Calculations on BaRhRuO₆ (space group P312, #149) with r2SCAN yield an energy above hull of 21 meV/atom, a cohesive energy of 4.93 eV/atom and a density of 5.44 g/cm³.

Calculations on PdSnTe₃ (space group C2/m, #12) with r2SCAN+rVV10 yield an energy above hull of 119 meV/atom, a cohesive energy of 3.29 eV/atom, a density of 6.20 g/cm³ and a formation energy with spin-orbit coupling of -0.197 eV/atom.

With r2SCAN, we obtain for Dy2Ru2O7 (space group Fd-3m) (remark: 4f levels left out) an energy above hull of 0.0 meV/atom, a density of 8.15 g/cm³ and a net moment without 4f moments of 0.00 μB per formula unit.

Calculations on HgIF (space group P2₁/m, #11) with r2SCAN+rVV10 yield an energy above hull of 16 meV/atom, a cohesive energy of 2.01 eV/atom, a density of 7.51 g/cm³ and a formation energy with spin-orbit coupling of -0.968 eV/atom.